Nb3NiAl3Ge2 [P-62m]
functional: r2SCAN
cell volume: 136.4 Å³
number of formula units Z: 1

TaPt3 [Fm-3m]
functional: HSE06
cell volume (16 atoms): 253.2 Å³

praseodymium oxide iodide [P4/nmm]
functional: PET-OMat-S (machine-learned potential)
cell volume: 167.2 Å³
number of atoms in the cell: 6

CuPt [P-6m2]
functional: PBEsol
cell volume (2 atoms): 26.89 Å³
volume per atom: 13.45 Å³